First-principles data

cubic TiNiZnIn (space group F-43m) was studied in r²SCAN, where its absorptive part of the interband relative permittivity at 3 eV equals 15 and its absorptive part of the interband relative permittivity at 5 eV equals 11.
rock-salt lead telluride (space group Fm-3m) was studied in HSE06+SOC, where its Seebeck coefficient at zero doping and 300 K with 1/τ(E) ∝ DOS(E) equals -132 uV/K, its Seebeck coefficient at zero doping and 600 K with 1/τ(E) ∝ DOS(E) equals -133 uV/K and its Seebeck coefficient at zero doping and 900 K with 1/τ(E) ∝ DOS(E) equals -113 uV/K.
Within HSE, monoclinic C17H13ClO2 (space group P21) is found to have a theoretical VBM–CBM gap of 4.19 eV.
Within r²SCAN, the (21-31) facet of alpha-boron (space group R-3m) is found to have a surface energy γ of 2.49 J m-2.
the Sr2TiO4(001) [I4/mmm]/SrAgP(10-10) [P63/mmc] interface was studied in r2SCAN+rVV10 with HSE06 band edges, where its valence band discontinuity ΔEv (positive if higher in the film) equals -2.40 eV and its conduction band discontinuity ΔEc (positive if higher in the film) equals 0.19 eV.
Within r2SCAN with HSE06 band edges, antisite hafnium on the tin sublattice (Hf_Sn) in monoclinic HfSnSi2O7 (space group C2) (remark: further charges may be stable) is found to have a trap level Et − Ev (2+/0) of 3.05 eV and a trap depth Ec − Et (2+/0) of 1.12 eV.
paramontroseite vanadium dioxide was studied in r2SCAN+U, where its theoretical minimum vertical gap between the valence and conduction bands equals 1.13 eV.
monoclinic SiSeS (space group P21/c) was studied in r2SCAN+rVV10, where its formation energy equals -0.62 eV atom⁻¹.
Within rVV10, monoclinic AuPS2 (space group Pm) is found to have a theoretical Eg (direct) of 0.637 eV.
Within LDA, rhombohedral BiSbIn2O6 (space group R3) (remark: doubtful: it includes the strain energy of another functional's geometry) is found to have a ΔE_mix vs. R3c BiInO3 and R3c SbInO3 of 7.167 meV per atom.
Within TM, orthorhombic Mn2GeSe4 (space group Cmmm) (remark: not the ground state) is found to have a theoretical VBM–CBM gap of 0.00 eV.
Within r²SCAN, Ce2ThSi6 (space group P6/mmm) is found to have a distance between nearest silicon atoms of 2.35 Å, a dNN(Ce–Si) of 3.15 Å and a dNN(Th–Si) of 3.16 Å.
melt-quenched amorphous GeSbTeS (atomic ratio Ge:Sb:Te:S = 33:26:30:11) was studied in r2SCAN+rVV10 (remark: a learned potential made the glass), where its isochoric specific heat capacity from harmonic phonons at 500 K equals 0.252 kJ/(kg K) and its isochoric specific heat capacity from harmonic phonons at 600 K equals 0.253 kJ/(kg K).
Within r2SCAN+rVV10, BaSr2As4 (space group Fdd2) (at 300 K) is found to have a force from third-order IFCs as % of that from second-order IFCs at classical thermal displacements of 21, a four-phonon scattering as a percentage of all scattering of heat-carrying phonons of 5 and a percentage of lattice thermal conductivity from wave-like tunnelling of 10.
a SrSe(100) [Fm-3m]/BiSe2(100) [C2/m] stack was studied in r2SCAN+rVV10, where its interface separation energy equals 0.427 J m-2, its minimum atom–atom distance between film and substrate equals 2.89 Å and its interface dipole barrier equals -0.977 eV.
Within r²SCAN, tetragonal Mg4In (space group I4/m) is found to have a Vzz(Mg) of 0.24 ×10²¹ V/m², a Mg quadrupolar asymmetry parameter ηQ of 0.87, an absolute value of the nuclear quadrupole coupling constant of magnesium of 1.14 MHz, a position of the highest-frequency peak in the magnesium NQR spectrum of 0.308 MHz, a Vzz(In) of -2.51 ×10²¹ V/m² and an In quadrupolar asymmetry parameter ηQ of 0.00.
Within HSE, trigonal Pt2Si3 (space group P-3m1) is found to have a density of states within about 0.2 eV of the Fermi energy of 0.337 states/eV per atom.
A hydrogen interstitial defect (H_i) in trigonal MgZn2N2 (space group P-3m1) (in the growth limit that most favours this defect) was studied in r2SCAN with HSE06 band edges, where its charge-state +1 formation energy (EF at the VB maximum) equals -0.17 eV and its charge-state 0 formation energy (EF at the VB maximum) equals 1.28 eV.
Sn on Bi's site in YBiSe3 (space group P21/m) (in the growth that favours it most) was studied in r2SCAN+rVV10 with HSE06 band edges, where its formation energy with the Fermi level at midgap equals 0.33 eV.
trigonal Co6PdGe4 (space group P3m1) was studied in GGA-PBEsol, where its polycrystalline shear wave velocity equals 2.257 km/s and its Debye temperature ΘD from the average sound velocity equals 326.3 K.
orthorhombic Ba2MnS3 (space group Pnma) was studied in r²SCAN, where its volumetric mass density equals 4.31 g cm⁻³, its energy relative to the most stable decomposition products equals -11 meV per atom and its E_coh per atom equals 4.72 eV atom⁻¹.
Ni2PdGe2 (space group P4/nmm) was studied in r²SCAN, where its theoretical VBM–CBM gap equals 0.00 eV.
Within r2SCAN+U, monoclinic NaCoPO4 (sodium cobalt phosphate) (space group P21/c) is found to have a bulk modulus of 50 GPa.
Within HSE, the (101) facet of tetragonal HgCdSe2 (space group I-42d) (outermost layer a half layer of Hg, subsurface Se and Cd, from the bulk band edges) is found to have a surface ionisation energy of 6.21 eV.
K2PaIr3O12 (space group C2) was studied in HSE, where its theoretical VBM–CBM gap equals 0.58 eV.
orthorhombic V3(PO4)2 (vanadium(II) phosphate) (space group Cmce) was studied in r2SCAN+U, where its bulk modulus equals 151 GPa.
Within r2SCAN with HSE06 band edges, Cu on an In2AsP(001) substrate (remark: this method failed a lab check: a barrier's change between two contacts on one III–V crystal; this method failed a lab check: a barrier's change between two nitrides or other such compounds on Si or Ge) is found to have a p-type Schottky barrier height of 0.70 eV.
Within isotropic Eliashberg theory in r2SCAN, orthorhombic KAg3Al2 (space group Cmcm) is found to have a Tc (isotropic Migdal–Eliashberg) of 0.0 K.
Within r2SCAN+rVV10, Ca5MnSe6 (space group C2/m) (remark: without LO-TO splitting) is found to have a highest optical phonon frequency at Γ of 257 cm^-1.
cubic Nb7Co (space group Pm-3) was studied in MACE-MPA-0 (machine-learned potential), where its mean atomic volume equals 17.5 Å³/atom.
Within r2SCAN+U, monoclinic BaFeF5 (space group C2/c) is found to have a Vzz(Ba) of 6.75 ×10²¹ V/m², a Ba quadrupolar asymmetry parameter ηQ of 0.53, an absolute value of the nuclear quadrupole coupling constant of barium of 38.5 MHz, a position of the highest-frequency peak in the barium NQR spectrum of 20.2 MHz, a Vzz(Fe) of 6.86 ×10²¹ V/m² and a Fe quadrupolar asymmetry parameter ηQ of 0.19.
Within MS-B86bl, orthorhombic Sc2SiS (space group Cmcm) is found to have a density of states within about 0.4 eV of the Fermi energy of 0.481 states/eV per atom.